Computed values

Task: estimate the r²SCAN result for Li7Mo12S16 [P1].
Answer: unit cell volume (35 atoms) 589.8 Å³

Q: What does r²SCAN0 give for In6S7 [P21/m]?
A: The unit cell volume (Z = 2) is 602.7 Å³.

Q: What does GGA-PBEsol give for MgCdS₂ [P3m1]?
A: The unit cell volume is 284.0 Å³, the number of formula units Z is 3 and the volume per atom is 23.67 Å³.

Q: What does r²SCAN give for DyCuSn [P6₃/mmc]?
A: The unit cell volume is 129.7 Å³, the number of atoms in the cell is 6 and the volume per atom is 21.61 Å³.

Task: estimate the r²SCAN+rVV10 result for HgZnSn₂Sb₄ [I4̄].
Answer: unit cell volume (16 atoms) 522.4 Å³

Q: What does SevenNet-0 (machine-learned potential) give for BaPtAl₂ [R3m]?
A: The unit cell volume (hexagonal axes) is 307.8 Å³, the number of atoms in the cell is 12 and the volume per atom is 25.65 Å³.

Q: What does MACE-MPA-0 (machine-learned potential) give for HfZr₂Co₄Si₄ [Imm2]?
A: The unit cell volume (Z = 2) is 312.3 Å³.

Task: estimate the MACE-MPA-0 (machine-learned potential) result for Pt₂VNiGe₂ [P4̄m2].
Answer: unit cell volume 87.87 Å³ and number of atoms in the cell 6